{"formula": "Sr2Sn3Bi3", "sg": "P-62m", "xc": "r²SCAN+rVV10", "Bi-site V_zz [×10²¹ V/m²]": -27.2, "Bi quadrupolar asymmetry parameter η_Q": 0.31, "Bi quadrupolar coupling magnitude [MHz]": 277, "highest Bi NQR frequency [MHz]": 45.8}
{"formula": "SnRu₄Nb₃", "sg": "R-3m", "xc": "WC", "remark": "doubtful: the average over energy may be far from the value at the Fermi level itself, and can even change the other way", "electronic density of states near the Fermi level (within about 0.2 eV) [states/eV per atom]": 1.210}